Simulation summary

monoclinic GeRhSiY<sub>2</sub> (C2/m) was studied in r²SCAN, where its interband ε2 (3 eV) equals 11 and its interband ε2 (5 eV) equals 8.9.
tetragonal BGeLa<sub>2</sub>Pt<sub>6</sub> (I4mm) was studied in r²SCAN, where its interband ε2 (3 eV) equals 15 and its interband ε2 (5 eV) equals 7.4.
BaPtIn5 (P4/mmm) was studied in r²SCAN, where its interband ε2 (3 eV) equals 10 and its interband ε2 (5 eV) equals 5.1.
Within r²SCAN+rVV10, Ba2YSe3 (C2/m) is found to have an interband ε2 (3 eV) of 0.35 and an interband ε2 (5 eV) of 5.8.